DFT results

Q: What does DFT-r2SCAN give for a configurationally random alloy of HfxZr1−xB2 (x = 0.5) (P6/mmm, no. 191)?
A: The mean first-shell distance R for Hf–B pairs is 2.53 angstrom and the mean first-shell distance R for Zr–B pairs is 2.53 angstrom.

Task: estimate the r2SCAN+rVV10 result for NaCl(100) with a HfTe3(001) overlayer.
Answer: minimum atom–atom distance between film and substrate 3.43 angstrom and interface dipole potential -0.0353 eV

Task: estimate the r2SCAN+rVV10 result for monoclinic SnInRbAs2 (C2/m, no. 12).
Answer: energy above the ground-state hull 47 meV/atom, energy of cohesion 3.00 eV atom⁻¹, ρ 5.22 g/cm3 and ΔE_f with SOC -0.390 eV atom⁻¹

Q: What does DFT-r2SCAN give for a self-trapped electron in Zn2MoO4(TeO3) (P21)?
A: The self-trapping energy E_ST is 0.65 eV, the level position below the CBM is 1.51 eV, the energy cost of the lattice distortion is 0.86 eV and the hopping barrier is 0.28 eV.

Task: estimate the DFT-r2SCAN result for a crystalline Hf3Al gate on ZrO2, with 7 interfacial O atoms per nm² (remark: a learned potential made the glass; this method failed its lab check).
Answer: effective workfunction Φ_eff 3.815 eV

Task: estimate the DFT-r2SCAN result for tetragonal AgPt2Y (P4/mmm, no. 123).
Answer: real part of the dielectric constant at a wavelength of 633 nm -2.8 and imaginary part of the dielectric constant at a wavelength of 633 nm 30

Q: What does r2SCAN+rVV10 give for monoclinic NpY2Na2S6 (C2/m, no. 12)?
A: The d_NN(Np–S) is 2.68 angstrom, the d_NN(Y–S) is 2.73 angstrom and the d_NN(Na–S) is 2.89 angstrom.

Task: estimate the r2SCAN+rVV10 result for monoclinic Bi3SbS6 (Cm, no. 8).
Answer: exfoliation energy (E_exf) 20.3 meV/Å^2 and exfoliation energy without dispersion correction 6 meV/Å^2

Q: What does DFT-r2SCAN give for La2Au7Al3 (P2/m)?
A: The product of resistivity and electron mean free path along the least favourable axis is 17.0 ×10⁻¹⁶ Ω m².

Task: estimate the DFT-r2SCAN result for Ga2O3 (P63/mmc).
Answer: ab-plane effective electron mass 0.25 m₀ and m_e*[001] 0.26 m₀
As measured, Ga2O3 (β, C2/m) has an electron mass of 0.28 m_e (single crystal, approximate) and an electron mass of 0.28 m_e.

Task: estimate the DFT-r2SCAN result for tetragonal GaMnGe (P4/nmm, no. 129).
Answer: average Bader charge of Mn 0.45 e, average Bader charge of Ga 0.13 e and average Bader charge of Ge -0.58 e

Task: estimate the SevenNet-0 (machine-learned potential) result for monoclinic Al3CuIrRu (P2/m, no. 10).
Answer: G_H 47.15 GPa, Young's modulus (Voigt–Reuss–Hill average) 126.3 GPa, Poisson's ratio (Voigt–Reuss–Hill average) 0.339, longitudinal acoustic velocity (polycrystalline average) 5.128 km/s, transverse elastic wave velocity in the polycrystal 2.531 km/s and Debye temperature Θ_D from the average sound velocity 332.5 K

Task: estimate the r2SCAN with the coupling to phonons result for Zr5Zn2 (I4/mmm) (spin-orbit: if heavy).
Answer: Sommerfeld constant from r2SCAN with any spin-orbit coupling correction included 30.11 mJ/(mol K²)

Task: estimate the DFT-HSE06 result for orthorhombic Sn3Ti3ZrHf2 (Amm2, no. 38).
Answer: N(E) within ~0.4 eV of E_F 0.471 states/eV per atom

Task: estimate the DFT (LDA) result for Au substituting for Pt in BaPt2Zn4 (P42/mnm) (1 in 8).
Answer: N(E) within ~0.4 eV of E_F 0.308 states/eV per atom

Q: What does DFT-HSE06 give for hexagonal ZnMg2BN3 (P63/mmc, no. 194) (-0.75% biaxial strain in the (0001) plane)?
A: The mean atomic volume is 12 Å³ per atom.

Task: estimate the r2SCAN+rVV10 result for InSe(0001) (P63/mmc) with a SnSe(010) (Cmcm) overlayer.
Answer: work of separation 0.31 J m⁻², minimum atom–atom distance between film and substrate 3.40 angstrom and interface dipole potential -0.10 eV

Task: estimate the HSE06 with spin–orbit coupling result for electrons in ZnBe3O4 (I-42m).
Answer: S at carrier concentration 1e+18 cm⁻³ and T = 600 K -480 μV/K, S at carrier concentration 1e+19 cm⁻³ and T = 600 K -285 μV/K and S at carrier concentration 1e+20 cm⁻³ and T = 600 K -114 μV/K

Q: What does RPA+ on HSE06's orbitals give for migration of the Hf_In–V_In pair in bixbyite indium(III) oxide (charge state -2) (remark: r2SCAN's value in the smaller cell, where this and the later corrections are taken, differs from the larger cell's by 0.22 eV; this method missed its lab check)?
A: The migration barrier in all three dimensions is 3.10 eV.

Q: What does r2SCAN+rVV10 give for rosiaite-type calcium metaantimonate?
A: The ρ is 5.30 g/cm3, the E_compound − E_competing phases is -66 meV/atom and the energy of cohesion is 4.90 eV atom⁻¹.

Task: estimate the r2SCAN+rVV10 result for tetragonal MnCsAs (P4/nmm, no. 129).
Answer: energy above the ground-state hull 0.0 meV/atom, energy of cohesion 3.11 eV atom⁻¹ and ρ 5.16 g/cm3

Q: What does r2SCAN+rVV10 give for Cs3CaPb2Cl9 (P-3m1)?
A: The ab-plane effective electron mass is 0.56 m₀ and the m_e*[001] is 1.8 m₀.

Task: estimate the SevenNet-0 (machine-learned potential) result for orthorhombic Al12Ru3Fe (Amm2, no. 38).
Answer: mean atomic volume 17 Å³ per atom

Task: estimate the DFT-HSE06 result for the (11-1) facet of monoclinic CoBaN3 (C2/m, no. 12) (outermost layer N, subsurface N and N, from the bulk band edges).
Answer: CBM depth below vacuum 1.6 eV